DFT results

HISS+SOC gives silver metaphosphate (AgPO3) (space group C2/m) (on the lattice of AgAsO3) a calculated Eg (direct) of 3.186 eV.
r²SCAN gives InAg3Mg2La3 (space group Amm2) an ε″ (interband, 0.5 eV) of 75, an ε″ (interband, 0.75 eV) of 48, an ε″ (interband, 1 eV) of 36, an ε″ (interband, 1.25 eV) of 27, an ε″ (interband, 1.5 eV) of 24 and an ε″ (interband, 2 eV) of 18.
r²SCAN predicts that Sc6ZnBi2 (space group P-62m) has a heat of formation of -0.53 eV per atom.
GGA-PBEsol predicts that GaInScMg (space group Pmmm) has a frequency of the lowest Γ-point optical mode (negative values denote imaginary frequencies) of 111.4 cm⁻¹, a λep of 0.201 and an electron mean free path λ (300 K) of 17.12 nm.
r²SCAN+rVV10 predicts that C14H12CaN2O10 (space group P-1) has an avg. Bader charge (Ca) of 1.67 e, an avg. Bader charge (C) of 0.28 e, an avg. Bader charge (O) of -0.96 e, an avg. Bader charge (N) of 0.37 e and an avg. Bader charge (H) of 0.27 e.
HSE gives Ba3Bi2 (space group P-3m1) a calculated smallest direct gap of 0.81 eV, a calculated Eg (with SOC) of 0.38 eV and a calculated direct band gap with SOC of 0.61 eV.
PET-OMat-S+D3(BJ) (machine-learned potential) gives a free-standing 2D crystal of Sn3Zr2Se10 (space group C2/m) (2 layers) an energy of cleavage of 0.41 J m-2.
r²SCAN+U+rVV10 predicts that CrCs2I2Cl2 (space group Cmce) has a heat of formation of -1.64 eV per atom.
r²SCAN+U gives Ti3Ra3O8 (space group P-1) a heat of formation of -3.13 eV per atom.
MACE-MPA-0+D3(BJ) (machine-learned potential) gives Ga2Hg2O5 (space group R3m) a C44 of 15.21 GPa, a Poisson's ratio (Hill) of 0.408, a speed of sound (longitudinal, polycrystalline) of 4.349 km/s, an aggregate shear-wave velocity VS of 1.718 km/s and a Debye temperature from elastic constants of 245.0 K.
LDA gives CuSnSb2 (space group I-42d) (+1.5% biaxial strain in the (001) plane) a calculated bandgap energy of 0.00 eV.
r²SCAN predicts that SiO2/Si(001):Sb_Si, interface site, rough model (1.69×10¹⁴ per cm²) (remark: energies inside the oxide are probably several eV too high; an idealized interface; this method failed its lab check) has an energy difference ΔE (Si site in the bulk-like region of SiO2 minus main interfacial site) of 5.52 eV and an energy difference ΔE (O site in the bulk-like region of SiO2 minus main interfacial site) of 1.12 eV.
HSE predicts that Li2UPuN4 (space group I-4m2) has a calculated smallest direct gap of 2.30 eV.
r²SCAN predicts that RhScSi (space group Pnma) has a root-mean-square displacement of Sc along one axis at 0 K of 0.045 Å, a root-mean-square displacement of Rh along one axis at 0 K of 0.034 Å and a root-mean-square displacement of Si along one axis at 0 K of 0.047 Å.
r²SCAN+rVV10 with HSE06 band edges predicts that Sb vacancy in BiSb3Se6 (space group P21/m) (site 2e at 0.59 0.25 0.64, in the growth that favours it most) has a defect formation energy at the valence band maximum (q = +3) of 1.02 eV, a defect formation energy at the valence band maximum (q = +2) of 0.85 eV, a defect formation energy at the valence band maximum (q = +1) of 0.67 eV, a defect formation energy at the valence band maximum (q = -1) of 1.13 eV and a defect formation energy at the valence band maximum (q = -3) of 1.36 eV.
r²SCAN with spin–orbit coupling gives MgCu2SiSe3S (space group Cm) a σ/τ (undoped, best-conducting axis, 900 K) of 0.0010 ×10¹⁸ per Ω m s, an undoped σ/τ along the second-best conducting axis at 900 K of 0.00097 ×10¹⁸ per Ω m s and a σ3/τ (undoped, 900 K) of 0.00090 ×10¹⁸ per Ω m s.